Calculated properties

At the r2SCAN+SOC level, the lanthanum platinum oxide La₂Pt₂O₅ [P4₂/m, No. 84] shows a hole-band spin splitting of 0.00 meV, a valence-band spin-splitting strength α_v of 0.00 eV Å, a conduction-band spin splitting of 0.00 meV and a conduction-band spin-splitting constant α of 0.00 eV Å.
According to r2SCAN+SOC, C₁₁H₁₀ClNO₃ [P2₁, No. 4] has a hole-band spin splitting of 1 meV and a conduction-band spin splitting of 0.00 meV.
At the r2SCAN+SOC level, Ba5Te4Se [Immm] shows a hole-band spin splitting of 0.00 meV, a valence-band spin-splitting strength α_v of 0.00 eV Å, a conduction-band spin splitting of 0.00 meV and a conduction-band spin-splitting constant α of 0.00 eV Å.
According to r2SCAN+SOC, V2O3(SeO3)2 [P21/c] has a hole-band spin splitting of 0.00 meV, a valence-band spin-splitting strength α_v of 0.00 eV Å, a conduction-band spin splitting of 0.00 meV and a conduction-band spin-splitting constant α of 0.00 eV Å.
At the r2SCAN+SOC level, C₆H₅AgN₂S [P2₁2₁2₁, No. 19] shows a hole-band spin splitting of 0.00 meV and a conduction-band spin splitting of 1 meV.
At the r2SCAN+SOC level, the lithium silver fluoride LiAg₅F₆ [C2/m, No. 12] shows a hole-band spin splitting of 0.00 meV, a valence-band spin-splitting strength α_v of 0.00 eV Å, a conduction-band spin splitting of 0.00 meV and a conduction-band spin-splitting constant α of 0.00 eV Å.
At the r2SCAN+SOC level, K₆OPo₂ [P3̄m1, No. 164] shows a hole-band spin splitting of 0.00 meV, a valence-band spin-splitting strength α_v of 0.00 eV Å, a conduction-band spin splitting of 0.00 meV and a conduction-band spin-splitting constant α of 0.00 eV Å.
At the r2SCAN+SOC level, Cu₂Se₂TeZr [C2/m, No. 12] shows a hole-band spin splitting of 0.00 meV, a valence-band spin-splitting strength α_v of 0.00 eV Å, a conduction-band spin splitting of 0.00 meV and a conduction-band spin-splitting constant α of 0.00 eV Å.
According to r2SCAN+SOC, the yttrium gold selenide YAuSe₂ [Ama2, No. 40] has a hole-band spin splitting of 35 meV, a valence-band spin-splitting strength α_v of 0.36 eV Å and a conduction-band spin splitting of 120 meV.
According to r2SCAN+SOC, ClCsFI [R3m, No. 160] has a hole-band spin splitting of 0.00 meV and a conduction-band spin splitting of 1 meV.
According to r2SCAN+SOC, C5H5CuIN3O2 [P21/c] has a hole-band spin splitting of 0.00 meV, a valence-band spin-splitting strength α_v of 0.00 eV Å, a conduction-band spin splitting of 0.00 meV and a conduction-band spin-splitting constant α of 0.00 eV Å.
At the r2SCAN+SOC level, Cs3In2F9 [P-3m1] shows a hole-band spin splitting of 0.00 meV, a valence-band spin-splitting strength α_v of 0.00 eV Å, a conduction-band spin splitting of 0.00 meV and a conduction-band spin-splitting constant α of 0.00 eV Å.
According to r2SCAN+SOC, C₁₈H₂₆N₄O₁₀S₂ [P1̄, No. 2] has a hole-band spin splitting of 0.00 meV, a valence-band spin-splitting strength α_v of 0.00 eV Å, a conduction-band spin splitting of 0.00 meV and a conduction-band spin-splitting constant α of 0.00 eV Å.
At the r2SCAN+SOC level, HgC₄N₂H₄Br₂ [C2/m, No. 12] shows a hole-band spin splitting of 0.00 meV, a valence-band spin-splitting strength α_v of 0.00 eV Å, a conduction-band spin splitting of 0.00 meV and a conduction-band spin-splitting constant α of 0.00 eV Å.
According to r2SCAN+SOC, Rb2B10O14(OH)4·H2O [P-1] has a hole-band spin splitting of 0.00 meV, a valence-band spin-splitting strength α_v of 0.00 eV Å, a conduction-band spin splitting of 0.00 meV and a conduction-band spin-splitting constant α of 0.00 eV Å.
At the r2SCAN+SOC level, F₂Mg₃O₄Si [Pnma, No. 62] shows a hole-band spin splitting of 0.00 meV, a valence-band spin-splitting strength α_v of 0.00 eV Å, a conduction-band spin splitting of 0.00 meV and a conduction-band spin-splitting constant α of 0.00 eV Å.
At the r2SCAN+SOC level, AsNa₂SbTe₄ [P2/m, No. 10] shows a hole-band spin splitting of 0.00 meV, a valence-band spin-splitting strength α_v of 0.00 eV Å, a conduction-band spin splitting of 0.00 meV and a conduction-band spin-splitting constant α of 0.00 eV Å.
According to r2SCAN+SOC, K2Os(NO)(NO2)2Cl3 [P21/m] has a hole-band spin splitting of 0.00 meV, a valence-band spin-splitting strength α_v of 0.00 eV Å, a conduction-band spin splitting of 0.00 meV and a conduction-band spin-splitting constant α of 0.00 eV Å.
According to r2SCAN+SOC, the barium ruthenium zinc hydride BaRuZnH₆ [P312, No. 149] has a hole-band spin splitting of 180 meV and a conduction-band spin splitting of 5 meV.
According to r2SCAN+SOC, Ba₂O₆PdPo [Fm3̄m, No. 225] has a hole-band spin splitting of 0.00 meV, a valence-band spin-splitting strength α_v of 0.00 eV Å, a conduction-band spin splitting of 0.00 meV and a conduction-band spin-splitting constant α of 0.00 eV Å.
According to r2SCAN+SOC, AuClCs₄I₂ [P2/m, No. 10] has a hole-band spin splitting of 0.00 meV, a valence-band spin-splitting strength α_v of 0.00 eV Å, a conduction-band spin splitting of 0.00 meV and a conduction-band spin-splitting constant α of 0.00 eV Å.
At the r2SCAN+SOC level, Ge₃Se₄Sr [Pm, No. 6] shows a hole-band spin splitting of 33 meV, a valence-band spin-splitting strength α_v of 0.53 eV Å, a conduction-band spin splitting of 16 meV and a conduction-band spin-splitting constant α of 0.48 eV Å.
According to r2SCAN+SOC, MgCN2 [I-42d] has a hole-band spin splitting of 1 meV and a conduction-band spin splitting of 0.00 meV.
At the r2SCAN+SOC level, the zinc bromide ZnBr₂ [I4₁/acd, No. 142] shows a hole-band spin splitting of 0.00 meV, a valence-band spin-splitting strength α_v of 0.00 eV Å, a conduction-band spin splitting of 0.00 meV and a conduction-band spin-splitting constant α of 0.00 eV Å.